When Ba4Al3Si5 [P-6m2] is calculated with r2SCAN, the interband ε2 (0.5 eV) is 14, the interband ε2 (0.75 eV) is 16, the interband ε2 (1 eV) is 15, the interband ε2 (1.25 eV) is 15, the interband ε2 (1.5 eV) is 11 and the interband ε2 (2 eV) is 8.7.
When In2Ga2P3As [P3m1] is calculated with r2SCAN+D3(BJ) (remark: doubtful: it includes the strain energy of another functional's geometry), the formation energy is -0.36 eV/atom.